Calculated properties

MgZnTe2 (P3m1) (at 300 K) was studied in r2SCAN+rVV10, where its phonon frequency at which cumulative κ_lat reaches 50% of the total equals 36 cm⁻¹ and its phonon frequency at which cumulative κ_lat reaches 90% of the total equals 72 cm⁻¹.

MnCoFe2 (P4/mmm) (+0.75% uniaxial strain along [001]) was studied in MEAM (force field), where its mean atomic volume equals 11.8 Å³/atom.

Sr3In4Pb (Cmcm) was studied in r2SCAN, where its ⟨ε_2^inter⟩ (800–2500 nm) equals 24.

The point defect H_i in Be(H2PO2)2 (beryllium hypophosphite) (P41212, no. 92) was studied in r2SCAN+rVV10 with HSE06 band edges, where its number of singly occupied orbitals in the +1 charge state equals 0.00, its number of singly occupied orbitals in the 0 charge state equals 1 and its number of singly occupied orbitals in the -1 charge state equals 0.00.

Within rMS-RPBEl, Cd2Hg5Te7 (R3m, no. 160) (remark: doubtful: it includes the strain energy of another functional's geometry) is found to have an enthalpy of formation of -0.28 eV per atom.

TaNbZn2 (P4/mmm, no. 123) was studied in MS0, where its calculated band-gap energy equals 0.00 eV.

Within r2SCAN, Mg4CuGa (I422) is found to have a density of states within about 0.2 eV of the Fermi energy of 0.341 states/eV per atom.

Within r2SCAN, BaBi (P-62m, no. 189) is found to have a D_calc of 6.246 g/cm³, an average nearest-neighbor distance of 3.355 angstrom, an a-axis length of 9.501 angstrom, a unit-cell edge length c of 7.066 angstrom and an average distance from the Bi site to the atoms in its nearest-neighbour shell of 3.096 angstrom.

Within HSE06+D3, Ga2Te3 (gallium(III) telluride) (Cc, no. 9) is found to have an enthalpy of formation of -0.38 eV per atom. Experiment gives Ga2Te3 (α, F-43m) a formation enthalpy of -239 kJ/mol, or -0.495 eV/atom.

HfNb2TaC4 (Pmmm, no. 47) was studied in r2SCAN-L, where its density of states within about 0.2 eV of the Fermi energy equals 0.355 states/eV per atom.

Sc3P2Se (P63/mmc, no. 194) was studied in r2SCAN, where its width of the hyperbolic frequency range equals 0.50 eV and its ⟨ε_2^inter⟩ (800–2500 nm) equals 11.

Within r2SCAN+U, Sr2NpMoO6 (P21/c, no. 14) is found to have a calculated band-gap energy of 1.14 eV.

Mn3TiO8 (P63mc) was studied in r2SCAN+U, where its shear modulus equals 82.5 GPa, its E-modulus equals 209 GPa, its Poisson's ratio equals 0.27, its D_calc equals 4.52 g/cm³, its bulk modulus (K) equals 147 GPa and its A^U equals 0.24.

Al4P3As (Amm2, no. 38) was studied in PBEsol, where its lowest zone-center optical phonon frequency (negative if imaginary) equals 81.28 cm⁻¹, its ⟨ε_∞⟩ equals 8.620, its Tr(κ_L)/3 at room temperature equals 45.55 W/mK, its average κ_L at room temperature (isotopically pure) equals 45.55 W/mK and its long-wavelength refractive index n_∞ averaged over polarisation directions equals 2.936.

Within r2SCAN+rVV10, F-43m InP(100) on I-42d CdGeAs2(100), fit 3 is found to have a closest atomic contact across the interface of 2.33 angstrom.

Cs3GaSe3 (P21/c, no. 14) was studied in r2SCAN+rVV10, where its E_above_hull equals 0.0 meV/atom, its E_coh equals 3.24 eV per atom and its D_calc equals 4.52 g/cm³.